Calculated properties

compound & space group & case & method & remark & result \\
\hline
tetragonal Na2Ca2PAs & P4mm & - & vdW-DF3-opt1 & doubtful & hole effective mass mh* harmonically averaged over directions 3.144 m_e \\
orthorhombic VSi2 & Fddd & - & HSE06 & - & softest optical mode frequency at q = 0 (negative if unstable) 213.9 1/cm \\
a-SiO2–Al2O3 (76.5 mol% SiO2, 23.5 mol% Al2O3) & - & - & r²SCAN+rVV10 & a learned potential made the glass & k_min(300 K) in the Cahill-Pohl model 1.1 W/(m·K); Cahill–Pohl κ_min in the high-temperature limit 1.3 W/(m·K); speed of sound (longitudinal) 6.18 km s⁻¹; S-wave velocity 3.57 km s⁻¹ \\
CuAl5S8 thiospinel & - & - & r2SCAN & - & principal EFG component Vzz at the Cu site 0.00 ×10²¹ V/m² \\
trigonal Ti10Ge6C & P-31m & - & r2SCAN & - & (ρλ)_max (worst transport axis) 40.0 ×10⁻¹⁶ Ω m² \\
La2Si3 & Cmcm & - & r2SCAN & - & nearest-neighbour Si–Si distance 2.35 angstrom; minimum La–Si interatomic distance 3.12 angstrom \\
RbAgFeF6 & Pnma & couplings: orders-hse06, transition: Néel, kelvin: 300 & HSE06 fit to orders, Monte Carlo & classical, and 684 K with the quantum factor & antiferromagnetic ordering temperature T_N by HSE06 total-energy mapping 295 K \\
Mg4TiN4 & P-1 & - & r2SCAN & the crystal is unstable & energy liberated on incorporation of O2 9.02 eV per molecule \\